DFT results

Q: What does DFT (r2SCAN) give for tetragonal LaGaSn2 [P4/mmm, no. 123]?
A: The density of states at the Fermi level with spin-orbit coupling is 0.34 per eV per atom.

Q: What does DFT (r2SCAN) give for monoclinic Sc2Pt2GeSi3 [Cm, no. 8]?
A: The ε′(633 nm) is 6.7 and the imaginary permittivity ε″ at 633 nm is 23.

Task: estimate the r²SCAN+rVV10 result for monoclinic V2O5 [P21/c, no. 14].
Answer: formation energy relative to the convex hull 39 meV/atom, cohesive energy E_c 5.91 eV per atom and theoretical density 3.54 g/cc
Experimentally, V2O5 (Pmmn) has a density of 3.36 g/cm³ (293 K). Experimentally, V2O5 (orthorhombic, Pmmn) has a cohesive energy of 3802 kJ/mol (atomization energy at 0 K).

Task: estimate the MACE-MPA-0 (machine-learned potential) result for hexagonal ordered W0.4Mo0.6C [P-6m2, no. 187] (remark: without LO-TO splitting).
Answer: highest optical phonon frequency at Γ 647 1/cm

Q: What does r²SCAN+U shifted to the HSE06 gap give for FeSb3(PO4)4 [Pm]?
A: The calculated blueshift of the absorption onset from the bandgap is 0.31 eV, the direct optical absorption onset E_onset at 10 μm⁻¹ is 3.69 eV, the direct absorption coefficient at 589 nm is 0.73 per μm and the photovoltaic efficiency limit of a 0.5 μm film from direct optical transitions is 14.4 %.

Task: estimate the DFT (r2SCAN) result for tetragonal CrNi9Ga2 [P4/mmm, no. 123].
Answer: chromium 3d density of states at the Fermi energy per eV per chromium atom 1.01, nickel 3d density of states at the Fermi energy per eV per nickel atom 0.91, gallium 4s density of states at the Fermi energy per eV per gallium atom 0.039 and gallium 4p density of states at the Fermi energy per eV per gallium atom 0.12

Q: What does DFT (r2SCAN) give for monoclinic Ti3GaC [P2/m, no. 10]?
A: The C_abs/V of a small sphere in water (400–700 nm) is 13 μm²/μm³ and the C_abs/V of a small sphere in water (700–1350 nm) is 5.0 μm²/μm³.

Q: What does hybrid DFT (HSE06) give for SrHfSe3 [P-1] (on the lattice of BaHfSe3)?
A: The lowest ω_opt(Γ) (< 0 if imaginary) is 23.94 1/cm.

Task: estimate the hybrid DFT (HSE06) result for monoclinic LiPb2PdO6 [P21/c, no. 14].
Answer: calculated band gap E_g 0.0 eV

Q: What does r²SCAN+rVV10 give for the 119Sn nuclear gamma resonance (NGR) spectrum of monoclinic K3NpSn2Se6 [C2/m, no. 12]?
A: The tin isomer shift referenced to SnO2 or CaSnO3 is 3.36 mm/s, the tin quadrupole splitting Δ is 0.05 mm/s, the tin electric field gradient (V_zz) is -0.57 ×10²¹ V/m² and the electric field gradient asymmetry η at the tin nucleus is 0.14.

Q: What does vdW-DF-C09 give for monoclinic FePd2Ni [P2/m, no. 10] (remark: without LO-TO splitting)?
A: The highest optical phonon frequency at Γ is 280 1/cm.

Task: estimate the r²SCAN+SOC result for electron carriers in hexagonal LiBaAs [P-6m2, no. 187] (remark: The undoped crystal's own electrons and holes change the coefficient by 10 μV/K or more up to 10¹⁸ per cm³ at 900 K, and the second set's often at heavier doping and lower temperature too. Those values hang on the gap, and on giving electrons and holes the same relaxation time. r2SCAN usually makes a gap too narrow. HSE06 gives these bands a gap of 1.20 eV).
Answer: Seebeck coefficient α for a doping density of 1e+18/cm³ at 300 K -339 μV K⁻¹, Seebeck coefficient α for a doping density of 1e+19/cm³ at 300 K -158 μV K⁻¹, Seebeck coefficient α for a doping density of 1e+20/cm³ at 300 K -61 μV K⁻¹ and Seebeck coefficient α for a doping density of 1e+21/cm³ at 300 K -95 μV K⁻¹

Task: estimate the DFT (r2SCAN) result for tetragonal FrCuF4 [P4/mbm, no. 127].
Answer: ab-plane effective electron mass 4.4 m_e and m_e* along c 1.1 m_e

Task: estimate the DFT (r2SCAN) result for tetragonal Mg2PdAg [P4/mmm, no. 123].
Answer: enthalpy of formation -0.5 eV per atom

Task: estimate the r²SCAN+rVV10 result for trigonal KYCdCl6 [P-31c, no. 163].
Answer: average atomic basin volume of potassium from Bader analysis 21.7 Å3, average atomic basin volume of yttrium from Bader analysis 13.9 Å3, average atomic basin volume of cadmium from Bader analysis 15.8 Å3 and average atomic basin volume of chlorine from Bader analysis 34.8 Å3

Q: What does DFT (r2SCAN) give for Ti4NbB6 [Cmmm]?
A: The imaginary dielectric function ε_2 (interband only) at 3 eV is 16 and the imaginary dielectric function ε_2 (interband only) at 5 eV is 8.9.

Task: estimate the DFT (r2SCAN) result for monoclinic LaCuS2 [P21/c, no. 14].
Answer: √⟨u²⟩ per Cartesian component for La at 298 K 0.083 Å, √⟨u²⟩ per Cartesian component for Cu at 298 K 0.133 Å and √⟨u²⟩ per Cartesian component for S at 298 K 0.088 Å

Q: What does HSE06 with spin-orbit coupling where it matters, at 300 K give for HgCd3Se4 [P-43m]?
A: The HSE06 hole DOS mass is 1.00 m_e.

Task: estimate the DFT (r2SCAN) result for tetragonal Fe2IrPt [I4/mmm, no. 139].
Answer: density of states at the Fermi level 0.51 per eV per atom

Q: What does r²SCAN+rVV10 give for Rb7H5Se [Cmcm]?
A: The electron band mass is 1.60 m_e.

Task: estimate the hybrid DFT (HSE06) result for Bi substituting for Ti in a sheet of TiS2 (1 in 12).
Answer: calculated max. energy gap near E_F 0.831 eV and calculated energy separation between the highest filled and lowest empty states 0.000 eV

Task: estimate the r²SCAN+rVV10 result for monoclinic NiTeSe4 [C2/m, no. 12].
Answer: nickel electric field gradient (V_zz) -0.65 ×10²¹ V/m², electric field gradient asymmetry η at the nickel nucleus 0.60, unsigned quadrupole coupling constant (QCC) of Ni 2.54 MHz, highest ν_NQR(Ni) 1.35 MHz, tellurium electric field gradient (V_zz) 8.75 ×10²¹ V/m² and electric field gradient asymmetry η at the tellurium nucleus 0.14

Q: What does r²SCAN+rVV10 give for monoclinic Cs2SiSe2S [C2/m, no. 12]?
A: The incompressibility is 17 GPa.

Task: estimate the DFT (r2SCAN) result for the (33-1) monoclinic HgZn2Te3 surface [Cc, no. 9].
Answer: E_surf 0.3 J/m^2

Task: estimate the DFT (r2SCAN) result for LaMg3Ga2 [Immm].
Answer: enthalpy of formation -0.4 eV per atom

Q: What does DFT (r2SCAN) give for tetragonal InBN2 [P-4m2, no. 115]?
A: The electron band mass is 0.18 m_e.

Task: estimate the hybrid DFT (HSE06) result for monoclinic C6O10N10F2 [P21/c, no. 14].
Answer: calculated band gap E_g 3.9 eV

Task: estimate the DFT (r2SCAN) result for orthorhombic Rb2SiSb2 [Ibam, no. 72].
Answer: incompressibility 17 GPa

Task: estimate the r²SCAN+rVV10 result for orthorhombic NiP2Se7 [P212121, no. 19].
Answer: enthalpy of formation -0.1 eV per atom

Q: What does DFT (r2SCAN) give for orthorhombic K5Tl3O [Cmcm, no. 63]?
A: The calculated smallest direct gap is 0.32 eV and the calculated band gap with SOC is 0.29 eV.

Task: estimate the DFT (r2SCAN) result for monoclinic Ba5Bi2O10 [Cc, no. 9].
Answer: √⟨u²⟩ per Cartesian component for Ba at 298 K 0.111 Å, √⟨u²⟩ per Cartesian component for Bi at 298 K 0.081 Å and √⟨u²⟩ per Cartesian component for O at 298 K 0.128 Å

Task: estimate the r²SCAN+rVV10 result for monoclinic Sn3F8 [P21/c, no. 14].
Answer: shear modulus μ 18.1 GPa, elastic modulus 45.6 GPa, Poisson's ratio 0.26, theoretical density 5.12 g/cc, hydrostatic bulk modulus 29.0 GPa and universal anisotropy 1.0